Simulation summary

ReFeB (Pnma) | Meep, on r2SCAN | contrast of the reticle's dense line/space pattern 94.9 % | best focus (BF) difference between two pitches on the photomask 6.6 nm